Simulation summary

## Tl₃HgSe₂ (space group C2/m, no. 12)
r2SCAN+rVV10 results
volume of the conventional unit cell (Z = 4): 685.2 Å³

## Mg₄VO₅ (space group I4/m, no. 87)
r2SCAN+U results
unit-cell volume: 189.8 Å³
number of formula units Z: 2

## Ba₂PbTi₄SnO₁₂ (space group Pmm2, no. 25)
r2SCAN results
volume of the conventional unit cell (Z = 1): 257.6 Å³

## Rb2EuMgBi2 (space group P-4m2)
r2SCAN+rVV10 results
cell volume V (Z = 1): 238.8 Å³

## NaYAsBr (space group P4/mmm)
r2SCAN results
cell volume V (4 atoms): 100.7 Å³

## MgZrBi (space group P4/nmm, no. 129)
r2SCAN results
conventional cell volume (Z = 2): 143.7 Å³

## AgGa₂Si₅ (space group C2/m, no. 12)
PBEsol results
cell volume V (Z = 2): 255.1 Å³

## CuMoO₄-III
HSE06 results
remark: not the ground state
cell volume (Z = 2): 137.7 Å³